First-principles data

monoclinic MgZn3Se4 in Cm, monoclinic | SevenNet-l3i5+D3(BJ) (machine-learned potential) | volume of the conventional unit cell: 377.4 Å³ | number of formula units Z: 2 | volume per atom: 23.59 Å³
tetragonal ZrCuSiP in P4/nmm, tetragonal | DFT-PBEsol | unit cell volume: 118.8 Å³ | number of atoms in the cell: 8
fcc copper | vdW-DF-cx | conventional cell volume (4 atoms): 45.67 Å³ | volume per atom: 11.42 Å³
tetragonal Y2AlIn5 in I4/mmm, tetragonal | DFT-r2SCAN | unit-cell volume (16 atoms): 379.2 Å³
rhombohedral LaAgO2 in R-3m, rhombohedral | DFT-HSE06 | unit cell volume (hexagonal axes): 233.2 Å³ | number of atoms in the cell: 12
trigonal MgCd3Zn2O6 in P3m1, trigonal | DFT-PBE | volume of the conventional unit cell (12 atoms): 174.0 Å³ | volume per atom: 14.50 Å³
tetragonal ZrRu4Si3 in P4/mmm, tetragonal | TM | conventional cell volume: 107.8 Å³ | number of formula units Z: 1
trigonal Ta5Cr3Al2C6 in P3m1, trigonal | PET-OMat-S (machine-learned potential) | unit-cell volume (Z = 1): 191.3 Å³
CsSc2Se4 in R-3m | r2SCAN+rVV10 | unit cell volume (hexagonal axes): 1310 Å³ | number of atoms in the cell: 42
cubic Mn6FeGaO2 in Fm-3m, cubic | MS-B86bl | unit-cell volume: 493.4 Å³ | number of atoms in the cell: 40
rutile-type silica | SevenNet-l3i5 (machine-learned potential) | unit cell volume (Z = 2): 48.25 Å³
trigonal HfSnS4 in P3m1, trigonal | vdW-DF-C09 | conventional cell volume: 133.9 Å³ | number of formula units Z: 1 | volume per atom: 22.31 Å³
tetragonal iron tetrafluoride in P42/mnm, tetragonal | r2SCAN+U+rVV10 | volume of the conventional unit cell (Z = 4): 239.0 Å³
orthorhombic Rh3CuAl4 in Pmmm, orthorhombic | PET-OMat-S (machine-learned potential) | unit cell volume (Z = 1): 107.9 Å³
monoclinic Ti3SnO8 in P2, monoclinic | DFT-PBEsol | unit cell volume: 127.5 Å³ | number of atoms in the cell: 12
tetragonal LuScTi4Co6 in I4/mmm, tetragonal | PET-OMat-S (machine-learned potential) | volume of the unit cell (24 atoms): 341.0 Å³ | volume per atom: 14.21 Å³